{"compound": "Y₂SiO₄Se", "space_group": "Pbcm", "system": "electrons in the conduction band", "method": "HSE06 with spin–orbit coupling", "thermoelectric power (TEP) at room temperature with doping of 1e+18 per cubic centimetre [μV K⁻¹]": -602, "thermoelectric power (TEP) at room temperature with doping of 1e+19 per cubic centimetre [μV K⁻¹]": -404, "thermoelectric power (TEP) at room temperature with doping of 1e+20 per cubic centimetre [μV K⁻¹]": -212, "thermoelectric power (TEP) at room temperature with doping of 1e+21 per cubic centimetre [μV K⁻¹]": -76}
{"compound": "TaGeSb", "space_group": "P4/nmm", "method": "HISS", "volume [Å^3/atom]": 19}
{"compound": "VSbSe₃", "space_group": "Pnma", "system": "at T = 300 K", "method": "r2SCAN+rVV10", "lattice thermal conductivity along the a axis [W/m·K]": 1.5, "b-axis lattice thermal conductivity [W/m·K]": 5.7, "c-axis lattice thermal conductivity [W/m·K]": 0.88}
{"compound": "ScCl₃", "space_group": "R3̄", "system": "electrons in the conduction band", "method": "r2SCAN with spin–orbit coupling", "remark": "The electrons are so heavy that they may hop rather than move in bands, which the calculation assumes", "thermoelectric power (TEP) at 600 K with doping of 1e+18 per cubic centimetre [μV K⁻¹]": -848, "thermoelectric power (TEP) at 600 K with doping of 1e+19 per cubic centimetre [μV K⁻¹]": -649, "thermoelectric power (TEP) at 600 K with doping of 1e+20 per cubic centimetre [μV K⁻¹]": -451, "thermoelectric power (TEP) at 600 K with doping of 1e+21 per cubic centimetre [μV K⁻¹]": -250}
{"compound": "WCoRu₂", "space_group": "P4/mmm", "method": "DFT-r2SCAN", "calculated energy gap [eV]": 0.0}
{"compound": "Na₂MnGeBr₆", "space_group": "R3", "method": "r2SCAN+U+rVV10", "barycentre of the filled part of the Br 4p band referenced to the valence band edge Ev [eV]": -2.09}
{"compound": "La₂SiO₅", "space_group": "I4₁/amd", "experiment": "La2SiO5 (P21/c): refractive index 1.875 (at 589 nm, greatest principal value)", "method": "DFT-PBEsol", "wavenumber of the lowest-lying optical phonon at the Brillouin zone centre (negative if imaginary) [1/cm]": -55.35, "average ε∞": 3.591, "mean long-wavelength refractive index": 1.895, "birefringence (ne − no)": -0.060}
{"compound": "Pt5P5HS5Cl2", "space_group": "Cc", "system": "gap: HSE06", "method": "r2SCAN with the gap of HSE06, with independent particles", "thickness giving an optical density (OD) of 3 at a wavelength of 193 nm [nm]": 70, "thin-film refractive index (n) at λ = 193 nm": 2.08, "imaginary part of the film's refractive index at 193 nm": 1.51}